## In5As3Se3 (Pmm2)
r²SCAN with spin–orbit coupling results
remark: The undoped crystal's own electrons and holes change the coefficient by 10 μV/K or more up to 10¹⁹ per cm³ at 600 K and up to 10¹⁹ at 900 K, and the second set's often at heavier doping and lower temperature too. Those values, of which some even have their sign reversed, hang on the gap, and on giving electrons and holes the same relaxation time. r2SCAN usually makes a gap too narrow. HSE06 gives these bands a gap of 0.85 eV
undoped Seebeck coefficient (a, 300 K): -426 μV/K
undoped Seebeck coefficient (a, 600 K): -200 μV/K
undoped Seebeck coefficient (a, 900 K): -132 μV/K
undoped Seebeck coefficient (b, 300 K): -711 μV/K
undoped Seebeck coefficient (b, 600 K): -374 μV/K
undoped Seebeck coefficient (b, 900 K): -273 μV/K

## RbSb<sub>2</sub>Se<sub>4</sub> (P-1, no. 2)
r²SCAN with spin–orbit coupling results
remark: The undoped crystal's own electrons and holes change the coefficient by 10 μV/K or more up to 10¹⁸ per cm³ at 900 K, and the second set's often at heavier doping and lower temperature too. Those values hang on the gap, and on giving electrons and holes the same relaxation time. r2SCAN usually makes a gap too narrow. HSE06 gives these bands a gap of 1.56 eV
undoped Seebeck coefficient (best conducting, 600 K): -326 μV/K
undoped Seebeck coefficient (best conducting, 900 K): -211 μV/K
undoped Seebeck coefficient (second, 600 K): 306 μV/K
undoped Seebeck coefficient (second, 900 K): 128 μV/K

## SbSe (Imm2, no. 44)
HSE06 with spin–orbit coupling results
undoped Seebeck coefficient (300 K): 77 μV/K
undoped Seebeck coefficient (600 K): 22 μV/K
undoped Seebeck coefficient (900 K): -6 μV/K

## Sr<sub>3</sub>As<sub>4</sub> (Fdd2, no. 43)
HSE06 with spin–orbit coupling results
undoped Seebeck coefficient (a, 600 K): -488 μV/K
undoped Seebeck coefficient (a, 900 K): -337 μV/K
undoped Seebeck coefficient (b, 600 K): -745 μV/K
undoped Seebeck coefficient (b, 900 K): -569 μV/K
undoped Seebeck coefficient (c, 600 K): -362 μV/K
undoped Seebeck coefficient (c, 900 K): -264 μV/K

## AlInSrTe<sub>4</sub> (P4/nbm, no. 125)
HSE06 with spin–orbit coupling results
undoped Seebeck coefficient (900 K): -465 μV/K

## AuNa<sub>2</sub> (I4/mcm, no. 140)
r²SCAN with spin–orbit coupling results
remark: The undoped crystal's own electrons and holes change the coefficient by 10 μV/K or more up to 10²¹ per cm³ at 300 K, up to 10²¹ at 600 K and up to 10²¹ at 900 K, and the second set's often at heavier doping and lower temperature too. Those values, of which some even have their sign reversed, hang on the overlap, and on giving electrons and holes the same relaxation time. r2SCAN can close a real gap
undoped Seebeck coefficient (a, 300 K): -4 μV/K
undoped Seebeck coefficient (a, 600 K): -9 μV/K
undoped Seebeck coefficient (a, 900 K): -13 μV/K
undoped Seebeck coefficient (c, 300 K): -1 μV/K
undoped Seebeck coefficient (c, 600 K): -1 μV/K
undoped Seebeck coefficient (c, 900 K): -1 μV/K

## NiSiTe (Pca21)
r²SCAN with spin–orbit coupling results
remark: The undoped crystal's own electrons and holes change the coefficient by 10 μV/K or more up to 10²¹ per cm³ at 300 K, up to 10²¹ at 600 K and up to 10²¹ at 900 K, and the second set's often at heavier doping and lower temperature too. Those values hang on the overlap, and on giving electrons and holes the same relaxation time. r2SCAN can close a real gap. HSE06 gives these bands no gap
undoped Seebeck coefficient (a, 300 K): 39 μV/K
undoped Seebeck coefficient (a, 600 K): 61 μV/K
undoped Seebeck coefficient (a, 900 K): 64 μV/K
undoped Seebeck coefficient (b, 300 K): 47 μV/K
undoped Seebeck coefficient (b, 600 K): 78 μV/K
undoped Seebeck coefficient (b, 900 K): 79 μV/K

## Nb<sub>2</sub>BaO<sub>4</sub> (Pbcm, no. 57)
r²SCAN with spin–orbit coupling results
remark: The undoped crystal's own electrons and holes change the coefficient by 10 μV/K or more up to 10¹⁸ per cm³ at 900 K, and the second set's often at heavier doping and lower temperature too. Those values hang on the gap, and on giving electrons and holes the same relaxation time. r2SCAN usually makes a gap too narrow
undoped Seebeck coefficient (600 K): 308 μV/K
undoped Seebeck coefficient (900 K): 179 μV/K

## Cd<sub>3</sub>Se<sub>2</sub>S (Cc, no. 9)
r²SCAN with spin–orbit coupling results
undoped Seebeck coefficient (best conducting, 600 K): -692 μV/K
undoped Seebeck coefficient (best conducting, 900 K): -453 μV/K
undoped Seebeck coefficient (second, 600 K): -732 μV/K
undoped Seebeck coefficient (second, 900 K): -474 μV/K
undoped Seebeck coefficient (third, 600 K): -742 μV/K
undoped Seebeck coefficient (third, 900 K): -486 μV/K

## GaNi<sub>2</sub>Hf<sub>2</sub>Sb (I-42d, no. 122)
HSE06 with spin–orbit coupling results
undoped Seebeck coefficient (300 K): -311 μV/K
undoped Seebeck coefficient (600 K): -170 μV/K
undoped Seebeck coefficient (900 K): -133 μV/K

## Ru<sub>2</sub>BaGe<sub>2</sub> (Fddd, no. 70)
r²SCAN with spin–orbit coupling results
remark: The undoped crystal's own electrons and holes change the coefficient by 10 μV/K or more up to 10²¹ per cm³ at 300 K, up to 10²¹ at 600 K and up to 10²¹ at 900 K, and the second set's often at heavier doping and lower temperature too. Those values hang on the overlap, and on giving electrons and holes the same relaxation time. HSE06 gives these bands no gap
undoped Seebeck coefficient (c, 300 K): 92 μV/K
undoped Seebeck coefficient (c, 600 K): 102 μV/K
undoped Seebeck coefficient (c, 900 K): 85 μV/K

## cubic antiperovskite Ca<sub>3</sub>AsN
HSE06 with spin–orbit coupling results
undoped Seebeck coefficient (900 K): -53 μV/K